Simulation summary

Ag2AuZn8 in C2/m by r²SCAN -> imaginary part of the dielectric constant due to interband transitions at 3 eV 9.8, imaginary part of the dielectric constant due to interband transitions at 5 eV 2.9
CaMg₂Zn₉ in R-3m, no. 166 by r²SCAN -> imaginary part of the dielectric constant due to interband transitions at 3 eV 12, imaginary part of the dielectric constant due to interband transitions at 5 eV 2.9
Sc₅BiSb₄ in Immm, no. 71 by r2SCAN+rVV10 -> imaginary part of the dielectric constant due to interband transitions at 0.5 eV 4.9, imaginary part of the dielectric constant due to interband transitions at 0.75 eV 4.9, imaginary part of the dielectric constant due to interband transitions at 1 eV 14, imaginary part of the dielectric constant due to interband transitions at 1.25 eV 17, imaginary part of the dielectric constant due to interband transitions at 1.5 eV 18, imaginary part of the dielectric constant due to interband transitions at 2 eV 16
Hf₄ZnC₂P in P-6m2, no. 187 by r²SCAN -> imaginary part of the dielectric constant due to interband transitions at 0.5 eV 14, imaginary part of the dielectric constant due to interband transitions at 0.75 eV 33, imaginary part of the dielectric constant due to interband transitions at 1 eV 48, imaginary part of the dielectric constant due to interband transitions at 1.25 eV 19, imaginary part of the dielectric constant due to interband transitions at 1.5 eV 11, imaginary part of the dielectric constant due to interband transitions at 2 eV 6.8
TcAl₆ in Cmcm, no. 63 by r²SCAN -> imaginary part of the dielectric constant due to interband transitions at 3 eV 32, imaginary part of the dielectric constant due to interband transitions at 5 eV 10
Ni2PtSi in I4/mcm by r²SCAN -> imaginary part of the dielectric constant due to interband transitions at 3 eV 13, imaginary part of the dielectric constant due to interband transitions at 5 eV 8.5
Sr2PtGa3 in P63/mmc by r²SCAN -> imaginary part of the dielectric constant due to interband transitions at 3 eV 13, imaginary part of the dielectric constant due to interband transitions at 5 eV 5.9
Y3IrPtIn3 in P-6 by r²SCAN -> imaginary part of the dielectric constant due to interband transitions at 0.5 eV 82, imaginary part of the dielectric constant due to interband transitions at 0.75 eV 55, imaginary part of the dielectric constant due to interband transitions at 1 eV 45, imaginary part of the dielectric constant due to interband transitions at 1.25 eV 29, imaginary part of the dielectric constant due to interband transitions at 1.5 eV 25, imaginary part of the dielectric constant due to interband transitions at 2 eV 17
ScCu₆Ga₄ in P-6m2, no. 187 by r²SCAN -> imaginary part of the dielectric constant due to interband transitions at 0.5 eV 106, imaginary part of the dielectric constant due to interband transitions at 0.75 eV 53, imaginary part of the dielectric constant due to interband transitions at 1 eV 30, imaginary part of the dielectric constant due to interband transitions at 1.25 eV 32, imaginary part of the dielectric constant due to interband transitions at 1.5 eV 23, imaginary part of the dielectric constant due to interband transitions at 2 eV 21
Pd₈Si₂P in C2/m, no. 12 by r²SCAN -> imaginary part of the dielectric constant due to interband transitions at 3 eV 11, imaginary part of the dielectric constant due to interband transitions at 5 eV 6.6
MgNb₂Ir₂ in P4/mbm, no. 127 by r²SCAN -> imaginary part of the dielectric constant due to interband transitions at 0.5 eV 53, imaginary part of the dielectric constant due to interband transitions at 0.75 eV 39, imaginary part of the dielectric constant due to interband transitions at 1 eV 32, imaginary part of the dielectric constant due to interband transitions at 1.25 eV 36, imaginary part of the dielectric constant due to interband transitions at 1.5 eV 32, imaginary part of the dielectric constant due to interband transitions at 2 eV 26
HfZr₂Ru₃ in P4/mmm, no. 123 by r²SCAN -> imaginary part of the dielectric constant due to interband transitions at 3 eV 18, imaginary part of the dielectric constant due to interband transitions at 5 eV 15
AgGa₃Al in Pmma, no. 51 by r²SCAN -> imaginary part of the dielectric constant due to interband transitions at 3 eV 11, imaginary part of the dielectric constant due to interband transitions at 5 eV 3.3
Ir₄InB₄ in P4₂/n, no. 86 by r²SCAN -> imaginary part of the dielectric constant due to interband transitions at 3 eV 16, imaginary part of the dielectric constant due to interband transitions at 5 eV 9.9
Y₂PtZn₂ in C2/m, no. 12 by r²SCAN -> imaginary part of the dielectric constant due to interband transitions at 3 eV 8.6, imaginary part of the dielectric constant due to interband transitions at 5 eV 5.8
Ti₅Sb₃P in P6₃/mcm, no. 193 by r²SCAN -> imaginary part of the dielectric constant due to interband transitions at 3 eV 13, imaginary part of the dielectric constant due to interband transitions at 5 eV 11